ZrNb2N (P4/nmm) by PBEsol → reflectivity at 589 nm 61.66 %, 589 nm refractive index 2.732, absorption index k at 589 nm 3.818, 193 nm refractive index 1.422, absorption index k at 193 nm 2.258
VMo2 (P21/m) by PBEsol → reflectivity at 589 nm 62.29 %, 193 nm refractive index 0.797
MgAl2PbO6 (P-3m1) by rev-vdW-DF2 → reflectivity at 589 nm 9.528 %, 589 nm refractive index 1.841, absorption index k at 589 nm 0.261, 193 nm refractive index 2.036, absorption index k at 193 nm 0.554
HfZr2PtAu2Al3 (Amm2), -3% (001) biaxial strain by PBEsol → reflectivity at 589 nm 51.65 %, 589 nm refractive index 3.322, absorption index k at 589 nm 2.967, 193 nm refractive index 1.726, absorption index k at 193 nm 2.147